(100)-oriented cubic ordered Sn₀.₅Ge₀.₅F₃ surface in Fm3̄m, terminated by F over SnGeF₄, from the bulk band edges; DFT-r2SCAN; surface electron affinity χ 3.95 eV
V12CrSn3 in Pmmm; DFT-r2SCAN; density of states at the Fermi level with spin-orbit coupling 0.84 per eV per atom